{"formula": "NaGa(TeO3)2", "sg": "Pbca", "xc": "r2SCAN", "mean atomic volume [A^3/atom]": 14}
{"formula": "Li6Fe2O7", "sg": "P-1", "xc": "r2SCAN+U", "largest sphere-integrated spin magnetisation [Bohr magnetons]": 3.17}
{"formula": "C4Cl6Ge2O4Ru", "sg": "P21/c", "case": "at 4 GPa", "xc": "HSEsol", "theoretical energy band gap [eV]": 4.2}
{"formula": "Cu7Al", "sg": "Fm-3m", "xc": "r2SCAN", "unscreened plasma energy ħω_pl [eV]": 7.9, "rms electron speed at E_F [×10⁶ m/s]": 1.01, "ħω_ln [meV]": 18, "ħω̄_2 [meV]": 22, "λ⟨ω²⟩ [meV²]": 86, "median phonon energy weighted by α²F(ω)/ω [meV]": 18}
{"formula": "Ti4IrCu", "sg": "P4/mmm", "xc": "TM", "density of states within about 0.4 eV of the Fermi energy [states/eV per atom]": 0.689}
{"formula": "BaSi2O2N2", "sg": "Cmc2_1", "xc": "r2SCAN", "NLO coefficient d_powder [pm/V]": 1.06, "maximum second-order NLO coefficient d for co-polarized fundamental and SH waves [pm/V]": 1.65, "Miller's ratio [pm/V]": 0.061}
{"formula": "CdAlAsSe", "sg": "R3m", "case": "p-type transport", "xc": "HSE06 + SOC", "Seebeck coefficient α for a doping density of 1e+18/cm³ at 300 K [μV K⁻¹]": 402, "Seebeck coefficient α for a doping density of 1e+19/cm³ at 300 K [μV K⁻¹]": 222, "Seebeck coefficient α for a doping density of 1e+20/cm³ at 300 K [μV K⁻¹]": 112, "Seebeck coefficient α for a doping density of 1e+21/cm³ at 300 K [μV K⁻¹]": 43}
{"formula": "Hf4GaP", "sg": "P4/mcc", "xc": "r2SCAN", "interband ε_2 at 3 eV": 14, "interband ε_2 at 5 eV": 9.4}
{"formula": "cubic tantalum carbide", "case": "+1.6% biaxial strain in the (001) plane, other dimensions held", "xc": "r2SCAN", "minimum optical phonon frequency ω_min at the Γ point (imaginary modes negative) [cm-1]": 481.4}
{"formula": "Sc2TeO6", "sg": "P42/mnm", "xc": "HSE06", "theoretical energy band gap [eV]": 4.3}
{"formula": "La2Ga2Sn", "sg": "P4/mbm", "xc": "HSE06", "density of states within about 0.4 eV of the Fermi energy [states/eV per atom]": 0.418}
{"formula": "PbCd2Br6", "sg": "R-3m", "xc": "r2SCAN+rVV10", "total magnetic moment per atom [μB per atom]": 0.0}
{"formula": "w-BN", "sg": "P63mc", "case": "Be on B's site, in the growth that favours it most", "xc": "r2SCAN with HSE06 band edges", "remark": "further charges may be stable", "energy of defect formation with the Fermi level at the gap centre [eV]": -0.31}
{"formula": "In2Al3P4Sb(11-20)", "sg": "R3m", "case": "8.2 Å film", "xc": "LDA", "surface EA [eV]": 4.1}
{"formula": "Sr2ZrPt3Sb4", "sg": "P-4m2", "xc": "PBEsol", "formation enthalpy [eV/atom]": -0.8}
{"formula": "Ca2Cd3O5", "sg": "C2/m", "xc": "r2SCAN + SOC", "VB spin splitting [meV]": 0.00, "VB spin-splitting coefficient α [eV Å]": 0.00, "magnitude of the conduction-band spin splitting [meV]": 0.00, "spin-splitting parameter α of the conduction band [eV Å]": 0.00}
{"formula": "TlInRe2O8", "sg": "P-3m1", "xc": "r2SCAN", "Bader partial charge averaged over Tl sites [e]": 0.90, "Bader partial charge averaged over In sites [e]": 0.98, "Bader partial charge averaged over Re sites [e]": 2.90, "Bader partial charge averaged over O sites [e]": -0.96}
{"formula": "double perovskite Ca2ScTaO6", "xc": "PBEsol", "calculated density [g/cm³]": 5.54, "energy above the convex hull of competing phases [meV/atom]": -27}
{"formula": "ZrSnSe4", "sg": "P2/m", "xc": "SCAN+rVV10", "mean atomic volume [A^3/atom]": 27}
{"formula": "C6H8As8S8", "sg": "C2/m", "case": "at 3 GPa", "xc": "rVV10", "calculated density [g/cm³]": 3.193, "mean nearest-neighbour (NN) spacing [Å]": 1.618, "first-shell ⟨d⟩ at the As site [Å]": 1.917}
{"formula": "K2OsZnC6N6", "sg": "Fm-3m", "xc": "HSE06", "lowest photon energy hν with α ≥ 10 μm⁻¹ [eV]": 5.755, "reflectance (589 nm) [%]": 7.056, "real refractive index (589 nm)": 1.723, "Im(ñ) at 589 nm": 0.000, "real refractive index (193 nm)": 1.742, "Im(ñ) at 193 nm": 1.272}
{"formula": "Bi2Te3", "sg": "Fmm2", "xc": "r2SCAN+rVV10", "electron effective mass along the a axis [m_e]": 0.099, "m_e* along c [m_e]": 0.11, "m_e* along b [m_e]": 0.44, "expt.": "Bi2Te3 (R-3m): electron mass = 0.06 m_e (in the basal plane, cyclotron mass, B parallel to c); Bi2Te3 (tetradymite, R-3m): electron mass = 0.58 m_e (density-of-states)"}
{"formula": "Sc4N2Te3", "sg": "Pnma", "case": "Te-site Cl (4-fold site), 1 in 12", "xc": "r2SCAN", "remark": "doubtful", "total spin magnetic moment of the cell [Bohr magnetons]": 0.346, "maximum spin magnetic moment on a single atom [Bohr magnetons]": 0.040}
{"formula": "YHfCu6", "sg": "Pmm2", "xc": "r2SCAN", "average QTAIM atomic volume of Y [Å3]": 14.4, "average QTAIM atomic volume of Hf [Å3]": 13.8, "average QTAIM atomic volume of Cu [Å3]": 15.3}
{"formula": "Rb2USi4O12", "sg": "P-1", "case": "at 300 K", "xc": "r2SCAN", "intragrain lattice thermal conductivity along a for a grain size of 100 nm [W/m·K]": 0.95, "lattice thermal conductivity κ_L of an individual 100 nm crystallite along the b axis [W/m·K]": 0.57, "lattice thermal conductivity κ_L of an individual 100 nm crystallite along the c axis [W/m·K]": 0.77}
{"formula": "GeSi2O6", "sg": "C2/c", "case": "at 300 K", "xc": "r2SCAN", "C_V per unit volume [MJ/(m³ K)]": 1.86}
{"formula": "Cu2TeSe6", "sg": "P-31m", "case": "on the lattice of Pd2TeSe6", "xc": "AM05", "remark": "doubtful", "density of states within about 0.2 eV of the Fermi energy [states/eV per atom]": 0.622}
{"formula": "Tl2In2Ga2Te9", "sg": "P-4", "xc": "r2SCAN+rVV10", "mean atomic volume [A^3/atom]": 33}
{"formula": "CaNi3B2", "sg": "P6/mmm", "xc": "r2SCAN", "bulk elastic modulus [GPa]": 180}
{"formula": "tetragonal Zr3GeO8 (001) on top of trigonal La2O2S (0001)", "xc": "r2SCAN+rVV10", "work of separation [J/m²]": 1.43, "minimum atom–atom distance between film and substrate [Å]": 2.16, "potential step due to the interface dipole [eV]": 1.58}
{"formula": "VSnS2Se2", "sg": "Pm", "case": "P substituting for Se (site 1 of 4), 12.5% P", "xc": "r2SCAN+D3(BJ)", "density of states within about 0.4 eV of the Fermi energy [states/eV per atom]": 0.353, "spin polarization near the Fermi level [%]": 56.45, "total spin magnetic moment of the cell [Bohr magnetons]": 3.175, "maximum spin magnetic moment on a single atom [Bohr magnetons]": 1.262}
{"formula": "Ti3Pt", "sg": "Pm-3n", "xc": "r2SCAN", "F_vib including zero-point energy at 50 K [meV/atom]": 33, "F_vib including zero-point energy at 100 K [meV/atom]": 30, "F_vib including zero-point energy at 200 K [meV/atom]": 14, "F_vib including zero-point energy at 298 K [meV/atom]": -14, "F_vib including zero-point energy at 600 K [meV/atom]": -140, "F_vib including zero-point energy at 1000 K [meV/atom]": -367}